First-principles data

N4H18Te2O10F6S2 in P1, No. 1 by r2SCAN+rVV10 => energy above hull 0.0 meV/atom, cohesive energy 3.72 eV/atom, density 2.72 g/cm³, formation energy with spin-orbit coupling -1.186 eV/atom
C22H26N4O2S2 in P-1, No. 2 by r2SCAN+rVV10 => energy above hull 147 meV/atom, cohesive energy 4.82 eV/atom, density 1.43 g/cm³
K4SrNp3O12 (potassium strontium neptunium oxide) in Im-3m, No. 229 by r²SCAN => energy above hull 0.0 meV/atom, cohesive energy 5.51 eV/atom, density 5.91 g/cm³, formation energy with spin-orbit coupling -2.933 eV/atom
Ca(NH2)2 (calcium diamide) in P21/c, No. 14 by r²SCAN => energy above hull 0.0 meV/atom, cohesive energy 3.68 eV/atom, density 1.78 g/cm³ [observed: Ca(NH2)2 (anatase type, I41/amd): density 1.74 g/cm³ (pycnometry)]
K2LiCaI5 (potassium lithium calcium iodide) in Cmc21, No. 36 by r2SCAN+rVV10 => energy above hull 1 meV/atom, cohesive energy 3.12 eV/atom, density 3.71 g/cm³, formation energy with spin-orbit coupling -1.661 eV/atom
CuPdF5 in Immm by r²SCAN => energy above hull 63 meV/atom, cohesive energy 3.34 eV/atom, density 4.82 g/cm³
CH4LiO3P in P21/c, No. 14 by r2SCAN+rVV10 => energy above hull 27 meV/atom, cohesive energy 4.43 eV/atom, density 1.75 g/cm³
Rb3La3CeS8 (rubidium lanthanum cerium sulfide) in R-3m, No. 166 by r2SCAN+rVV10 => energy above hull 35 meV/atom, cohesive energy 5.08 eV/atom, density 3.72 g/cm³
Li2B2S7 in C2/c by r²SCAN => energy above hull 55 meV/atom, cohesive energy 3.92 eV/atom, density 2.05 g/cm³
Y4Mo4O11 (yttrium molybdenum oxide) in Pbam, No. 55 by r2SCAN+U => energy above hull 107 meV/atom, density 6.08 g/cm³
TlGeClF6 in P1, No. 1 by r²SCAN => energy above hull 33 meV/atom, cohesive energy 3.52 eV/atom, density 5.37 g/cm³, formation energy with spin-orbit coupling -2.118 eV/atom
Ca8P5H in I-4, No. 82 by r²SCAN => energy above hull 47 meV/atom, cohesive energy 3.81 eV/atom, density 2.41 g/cm³
K3ZnFe2F9 (potassium zinc iron fluoride) in C2, No. 5 by r2SCAN+U => energy above hull 2 meV/atom, density 3.75 g/cm³
BaIn2P2 (barium indium phosphide) in P63/mmc, No. 194 by r2SCAN+rVV10 => energy above hull 6 meV/atom, cohesive energy 3.69 eV/atom, density 5.14 g/cm³
AgIrF6 in R-3 by r²SCAN => energy above hull 0.0 meV/atom, cohesive energy 3.51 eV/atom, density 5.92 g/cm³, formation energy with spin-orbit coupling -1.633 eV/atom
Au2BaSiS4 in I222, No. 23 by r2SCAN+rVV10 => energy above hull 29 meV/atom, cohesive energy 4.35 eV/atom, density 5.95 g/cm³, formation energy with spin-orbit coupling -0.972 eV/atom
KCuPO4 (potassium copper phosphate) in Pbca, No. 61 by r2SCAN+U => energy above hull 0.0 meV/atom, density 3.21 g/cm³
Mo2O3 (dimolybdenum trioxide) in R-3c, No. 167 by r2SCAN+U => energy above hull 0.0 meV/atom, density 6.62 g/cm³
BiAg2LaO2Se2 in P4mm, No. 99 by r²SCAN => energy above hull 11 meV/atom, cohesive energy 4.29 eV/atom, density 7.98 g/cm³, formation energy with spin-orbit coupling -1.400 eV/atom
C8H5NO6 in C2/c, No. 15 by r2SCAN+rVV10 => energy above hull 345 meV/atom, cohesive energy 5.21 eV/atom, density 1.69 g/cm³
Ca4SbAsBr2 in P2/m, No. 10 by r2SCAN+rVV10 => energy above hull 53 meV/atom, cohesive energy 3.90 eV/atom, density 3.62 g/cm³, formation energy with spin-orbit coupling -1.690 eV/atom
Sr4EuCl10 (strontium europium chloride) in I4/mmm, No. 139 by r2SCAN+rVV10 => energy above hull 12 meV/atom, cohesive energy 4.45 eV/atom, density 3.41 g/cm³
BaPtWO6 (barium platinum tungsten oxide) in P312, No. 149 by r²SCAN => energy above hull 109 meV/atom, cohesive energy 5.65 eV/atom, density 7.34 g/cm³, formation energy with spin-orbit coupling -2.023 eV/atom
Cs2NaGdSb2 in Ibam by r2SCAN+rVV10 => energy above hull 0.0 meV/atom, cohesive energy 2.95 eV/atom, density 4.58 g/cm³, formation energy with spin-orbit coupling -0.858 eV/atom
HfSnP2O8 in C2/m, No. 12 by r²SCAN => energy above hull 55 meV/atom, cohesive energy 5.85 eV/atom, density 4.85 g/cm³, formation energy with spin-orbit coupling -2.589 eV/atom
RbBiZnS3 (rubidium bismuth zinc sulfide) in P21/m, No. 11 by r2SCAN+rVV10 => energy above hull 37 meV/atom, cohesive energy 3.29 eV/atom, density 4.50 g/cm³, formation energy with spin-orbit coupling -0.855 eV/atom
La2ONBr in C2/m, No. 12 by r²SCAN => energy above hull 21 meV/atom, cohesive energy 5.95 eV/atom, density 5.58 g/cm³
Cs3BaCe2S6 (cesium barium cerium sulfide) in C2/m, No. 12 by r2SCAN+rVV10 => energy above hull 0.0 meV/atom, cohesive energy 4.68 eV/atom, density 4.32 g/cm³
Mg2As2O7·2H2O in P21/c, No. 14 by r²SCAN => energy above hull 0.0 meV/atom, cohesive energy 4.30 eV/atom, density 3.30 g/cm³ [observed: MgHAsO4(H2O)0.5 (alloy, monoclinic): density 3.155 g/cm³ (288 K, synthetic, specific gravity)]
FrOsCl6 in C2/c by r2SCAN+rVV10 => energy above hull 0.0 meV/atom, density 4.61 g/cm³, formation energy with spin-orbit coupling -1.182 eV/atom
(C12H14N2)Cl2 in P-1, No. 2 by r2SCAN+rVV10 => energy above hull 174 meV/atom, cohesive energy 4.75 eV/atom, density 1.46 g/cm³
KBi intermetallic in P21/c, No. 14 by r2SCAN+rVV10 => energy above hull 0.0 meV/atom, cohesive energy 2.21 eV/atom, density 5.22 g/cm³, formation energy with spin-orbit coupling -0.486 eV/atom